{"formula": "lithium iron nitride", "sg": "Ibam, No. 72", "case": "calculated at 600 K", "xc": "r2SCAN", "lattice thermal conductivity within one 100 nm grain (a) [W/(m K)]": 4.7, "lattice thermal conductivity within one 100 nm grain (b) [W/(m K)]": 2.9, "lattice thermal conductivity within one 100 nm grain (c) [W/(m K)]": 8.2}
{"formula": "ordered Rb0.5Li0.5CeS2", "sg": "Cmcm, No. 63", "case": "calculated at 300 K", "xc": "r2SCAN+rVV10", "lattice thermal conductivity within one 100 nm grain (a) [W/(m K)]": 2.7, "lattice thermal conductivity within one 100 nm grain (b) [W/(m K)]": 1.3, "lattice thermal conductivity within one 100 nm grain (c) [W/(m K)]": 1.4}
{"formula": "BaZnOSe", "sg": "Cmcm", "case": "at 300 K", "xc": "r2SCAN", "lattice thermal conductivity within one 100 nm grain (a) [W/(m K)]": 1.7, "lattice thermal conductivity within one 100 nm grain (b) [W/(m K)]": 1.1, "lattice thermal conductivity within one 100 nm grain (c) [W/(m K)]": 2.5}
{"formula": "Cr2VS4", "sg": "C2/m, No. 12", "case": "calculated at 300 K", "xc": "r2SCAN", "lattice thermal conductivity within one 100 nm grain (a) [W/(m K)]": 6.2, "lattice thermal conductivity within one 100 nm grain (b) [W/(m K)]": 10, "lattice thermal conductivity within one 100 nm grain (c) [W/(m K)]": 7.8}
{"formula": "sodium orthosilicate", "sg": "P-1, No. 2", "case": "calculated at 300 K", "xc": "r2SCAN", "lattice thermal conductivity within one 100 nm grain (a) [W/(m K)]": 2.5, "lattice thermal conductivity within one 100 nm grain (b) [W/(m K)]": 2.4, "lattice thermal conductivity within one 100 nm grain (c) [W/(m K)]": 2.5}
{"formula": "Ba6TeSe4", "sg": "Cmcm, No. 63", "case": "calculated at 300 K", "xc": "r2SCAN+rVV10", "remark": "metallic, and in good metals electrons carry most of the heat; the lattice part leaves out scattering by electrons, so may be too high", "lattice thermal conductivity within one 100 nm grain (a) [W/(m K)]": 2.0, "lattice thermal conductivity within one 100 nm grain (b) [W/(m K)]": 1.0, "lattice thermal conductivity within one 100 nm grain (c) [W/(m K)]": 0.69}
{"formula": "BaCaZnP2", "sg": "Cmc21, No. 36", "case": "calculated at 600 K", "xc": "r2SCAN+rVV10", "lattice thermal conductivity within one 100 nm grain (a) [W/(m K)]": 1.5, "lattice thermal conductivity within one 100 nm grain (b) [W/(m K)]": 0.85, "lattice thermal conductivity within one 100 nm grain (c) [W/(m K)]": 1.0}
{"formula": "AlCrGeO6", "sg": "P42nm", "case": "at 300 K", "xc": "r2SCAN+U", "lattice thermal conductivity within one 100 nm grain (a) [W/(m K)]": 8.9, "lattice thermal conductivity within one 100 nm grain (b) [W/(m K)]": 8.9, "lattice thermal conductivity within one 100 nm grain (c) [W/(m K)]": 9.7}
{"formula": "BaSm2NiO5", "sg": "Immm, No. 71", "case": "calculated at 300 K", "xc": "r2SCAN+U", "lattice thermal conductivity within one 100 nm grain (a) [W/(m K)]": 3.2, "lattice thermal conductivity within one 100 nm grain (b) [W/(m K)]": 2.2, "lattice thermal conductivity within one 100 nm grain (c) [W/(m K)]": 1.6}
{"formula": "MgFe(CO3)2", "sg": "P-1, No. 2", "case": "calculated at 600 K", "xc": "r2SCAN+U", "lattice thermal conductivity within one 100 nm grain (a) [W/(m K)]": 4.6, "lattice thermal conductivity within one 100 nm grain (b) [W/(m K)]": 4.4, "lattice thermal conductivity within one 100 nm grain (c) [W/(m K)]": 3.9}
{"formula": "CaMn2F6", "sg": "P42/mnm, No. 136", "case": "calculated at 300 K", "xc": "r2SCAN+U", "lattice thermal conductivity within one 100 nm grain (a) [W/(m K)]": 3.5, "lattice thermal conductivity within one 100 nm grain (b) [W/(m K)]": 3.5, "lattice thermal conductivity within one 100 nm grain (c) [W/(m K)]": 4.7}
{"formula": "Ba2SiTe2Se2", "sg": "P21/m, No. 11", "case": "calculated at 300 K", "xc": "r2SCAN+rVV10", "lattice thermal conductivity within one 100 nm grain (a) [W/(m K)]": 0.71, "lattice thermal conductivity within one 100 nm grain (b) [W/(m K)]": 1.1, "lattice thermal conductivity within one 100 nm grain (c) [W/(m K)]": 0.80}
{"formula": "NiGeTeO6", "sg": "P-31c, No. 163", "case": "calculated at 300 K", "xc": "r2SCAN+U", "lattice thermal conductivity within one 100 nm grain (a) [W/(m K)]": 9.4, "lattice thermal conductivity within one 100 nm grain (b) [W/(m K)]": 9.4, "lattice thermal conductivity within one 100 nm grain (c) [W/(m K)]": 6.1}
{"formula": "strontium tellurite", "sg": "P21/c, No. 14", "case": "calculated at 600 K", "xc": "r2SCAN", "lattice thermal conductivity within one 100 nm grain (a) [W/(m K)]": 0.84, "lattice thermal conductivity within one 100 nm grain (b) [W/(m K)]": 1.2, "lattice thermal conductivity within one 100 nm grain (c) [W/(m K)]": 1.1}
{"formula": "α-nickel pyrophosphate", "case": "calculated at 600 K", "xc": "r2SCAN+U", "lattice thermal conductivity within one 100 nm grain (a) [W/(m K)]": 2.7, "lattice thermal conductivity within one 100 nm grain (b) [W/(m K)]": 2.3, "lattice thermal conductivity within one 100 nm grain (c) [W/(m K)]": 2.4}
{"formula": "double perovskite Lu2NiMnO6", "case": "calculated at 600 K", "xc": "r2SCAN+U", "lattice thermal conductivity within one 100 nm grain (a) [W/(m K)]": 2.5, "lattice thermal conductivity within one 100 nm grain (b) [W/(m K)]": 2.6, "lattice thermal conductivity within one 100 nm grain (c) [W/(m K)]": 2.4}
{"formula": "I-phase copper(I) tetrathiomolybdate", "case": "calculated at 600 K", "xc": "r2SCAN+rVV10", "lattice thermal conductivity within one 100 nm grain (a) [W/(m K)]": 3.6, "lattice thermal conductivity within one 100 nm grain (b) [W/(m K)]": 3.6, "lattice thermal conductivity within one 100 nm grain (c) [W/(m K)]": 0.55}
{"formula": "La3AgSiSe7", "sg": "P63", "case": "at 600 K", "xc": "r2SCAN", "lattice thermal conductivity within one 100 nm grain (a) [W/(m K)]": 0.62, "lattice thermal conductivity within one 100 nm grain (b) [W/(m K)]": 0.62, "lattice thermal conductivity within one 100 nm grain (c) [W/(m K)]": 0.90}
{"formula": "La3MnAlS7", "sg": "P63, No. 173", "case": "calculated at 600 K", "xc": "r2SCAN", "lattice thermal conductivity within one 100 nm grain (a) [W/(m K)]": 0.77, "lattice thermal conductivity within one 100 nm grain (b) [W/(m K)]": 0.77, "lattice thermal conductivity within one 100 nm grain (c) [W/(m K)]": 1.0}
{"formula": "dysprosium manganite", "sg": "Pnma, No. 62", "case": "calculated at 300 K", "xc": "r2SCAN+U", "lattice thermal conductivity within one 100 nm grain (a) [W/(m K)]": 3.4, "lattice thermal conductivity within one 100 nm grain (b) [W/(m K)]": 4.8, "lattice thermal conductivity within one 100 nm grain (c) [W/(m K)]": 3.7}
{"formula": "ZnMnGa4Se8", "sg": "C2, No. 5", "case": "calculated at 300 K", "xc": "r2SCAN+rVV10", "lattice thermal conductivity within one 100 nm grain (a) [W/(m K)]": 3.0, "lattice thermal conductivity within one 100 nm grain (b) [W/(m K)]": 3.9, "lattice thermal conductivity within one 100 nm grain (c) [W/(m K)]": 2.8}
{"formula": "YAsO3", "sg": "R3m", "case": "at 600 K", "xc": "r2SCAN", "lattice thermal conductivity within one 100 nm grain (a) [W/(m K)]": 3.0, "lattice thermal conductivity within one 100 nm grain (b) [W/(m K)]": 3.0, "lattice thermal conductivity within one 100 nm grain (c) [W/(m K)]": 1.9}
{"formula": "Ge2TeS2", "sg": "Cc, No. 9", "case": "calculated at 300 K", "xc": "r2SCAN+rVV10", "lattice thermal conductivity within one 100 nm grain (a) [W/(m K)]": 0.59, "lattice thermal conductivity within one 100 nm grain (b) [W/(m K)]": 0.66, "lattice thermal conductivity within one 100 nm grain (c) [W/(m K)]": 0.57}
{"formula": "MnSi(BO3)2", "sg": "R-3, No. 148", "case": "calculated at 600 K", "xc": "r2SCAN+U", "lattice thermal conductivity within one 100 nm grain (a) [W/(m K)]": 7.2, "lattice thermal conductivity within one 100 nm grain (b) [W/(m K)]": 7.2, "lattice thermal conductivity within one 100 nm grain (c) [W/(m K)]": 3.4}